With r²SCAN, we obtain for Al(TeO3)F (P21/c) an average on-site force constant of Al of 317 N/m, an average on-site force constant of Te of 473 N/m, an average on-site force constant of O of 254 N/m and an average on-site force constant of F of 154 N/m. With r²SCAN, we obtain for CaSeO<sub>4</sub> (Cmce, orthorhombic) an average on-site force constant of Ca of 114 N/m, an average on-site force constant of Se of 974 N/m and an average on-site force constant of O of 269 N/m. Calculations on Fe2P-type Mn<sub>2</sub>P (P-62m, hexagonal) with r²SCAN yield an average on-site force constant of Mn of 155 N/m and an average on-site force constant of P of 182 N/m. With r²SCAN, we obtain for Pb3ZrTi2O9 (Cm) an average on-site force constant of Pb of 95 N/m, an average on-site force constant of Zr of 359 N/m, an average on-site force constant of Ti of 361 N/m and an average on-site force constant of O of 167 N/m. With r²SCAN, we obtain for NaFeAs (P4/nmm, tetragonal) an average on-site force constant of Na of 37 N/m, an average on-site force constant of Fe of 121 N/m and an average on-site force constant of As of 126 N/m. With r2SCAN+rVV10, we obtain for RbNdTe4 (No. 125) an average on-site force constant of Rb of 27 N/m, an average on-site force constant of Nd of 104 N/m and an average on-site force constant of Te of 81 N/m. Calculations on BaMg<sub>2</sub>Si<sub>2</sub> (I4/mmm, tetragonal) with r²SCAN yield an average on-site force constant of Ba of 66 N/m, an average on-site force constant of Mg of 75 N/m and an average on-site force constant of Si of 94 N/m. With r²SCAN, we obtain for Eu(OH)<sub>3</sub> (P6<sub>3</sub>/m, hexagonal) (remark: Force constants that were fitted to randomly displaced supercells do give a clearly imaginary mode, which these waves may have missed) an average on-site force constant of Eu of 214 N/m, an average on-site force constant of O of 358 N/m and an average on-site force constant of H of 282 N/m. Calculations on Bi<sub>2</sub>Te (P-3m1, trigonal) with r2SCAN+rVV10 yield an average on-site force constant of Bi of 78 N/m and an average on-site force constant of Te of 62 N/m. With r2SCAN+rVV10, we obtain for AgHgSI (P212121) an average on-site force constant of Ag of 40 N/m, an average on-site force constant of Hg of 125 N/m, an average on-site force constant of S of 148 N/m and an average on-site force constant of I of 48 N/m. With r²SCAN, we obtain for Mg<sub>2</sub>Zn<sub>3</sub>SeS<sub>4</sub> (I-4m2, tetragonal) an average on-site force constant of Mg of 115 N/m, an average on-site force constant of Zn of 104 N/m, an average on-site force constant of Se of 124 N/m and an average on-site force constant of S of 142 N/m. Calculations on YbBr<sub>2</sub> (Pbcn, orthorhombic) with r2SCAN+rVV10 yield an average on-site force constant of Yb of 83 N/m and an average on-site force constant of Br of 56 N/m. Calculations on Tl<sub>2</sub>CN<sub>2</sub> (P-1, triclinic) with r2SCAN+rVV10 yield an average on-site force constant of Tl of 55 N/m, an average on-site force constant of C of 800 N/m and an average on-site force constant of N of 437 N/m. With r²SCAN, we obtain for ordered In<sub>1.75</sub>Ga<sub>0.25</sub>O<sub>3</sub> (C2/c, monoclinic) an average on-site force constant of In of 269 N/m, an average on-site force constant of Ga of 208 N/m and an average on-site force constant of O of 192 N/m. With r2SCAN+rVV10, we obtain for ZnBeTe<sub>2</sub> (Cm, monoclinic) an average on-site force constant of Zn of 97 N/m, an average on-site force constant of Be of 97 N/m and an average on-site force constant of Te of 136 N/m. With r²SCAN, we obtain for ordered Hf<sub>0.25</sub>Ti<sub>0.75</sub>N (Cmmm, orthorhombic) an average on-site force constant of Hf of 306 N/m, an average on-site force constant of Ti of 170 N/m and an average on-site force constant of N of 229 N/m.